{"formula": "(11-20)-oriented hexagonal TiCuGe surface", "sg": "P63mc", "case": "8.1-Å-thick slab", "xc": "HSE06", "work function Φ [eV]": 4.50}
{"formula": "(210)-oriented orthorhombic WHfSi surface", "sg": "Pnma", "xc": "r2SCAN", "work function Φ [eV]": 4.49}
{"formula": "Mo4InGeC2", "sg": "P-6m2", "case": "(11-20) surface, 7.8 Å film", "xc": "HISS", "work function Φ [eV]": 4.17}
{"formula": "MgPd2As", "case": "(001) film, about 8 Å thick (on the ordered crystal's own axes), with In for the outermost Mg", "xc": "LDA", "work function Φ [eV]": 4.93}
{"formula": "(101)-oriented monoclinic Tl7S5 surface", "sg": "C2/m", "xc": "r2SCAN", "work function Φ [eV]": 4.25}
{"formula": "La3Al2", "sg": "Immm", "case": "(011) surface", "xc": "r2SCAN", "work function Φ [eV]": 2.90}
{"formula": "(001)-oriented orthorhombic In2Zr3Hf3 surface", "sg": "Pmmm", "case": "outermost layer ZrIn, subsurface HfZr", "xc": "r2SCAN", "work function Φ [eV]": 3.69}
{"formula": "(0001)-oriented hexagonal Ti5Si3C surface", "sg": "P63/mcm", "case": "outermost layer Ti3Si3, subsurface Ti2C", "xc": "r2SCAN", "work function Φ [eV]": 4.40}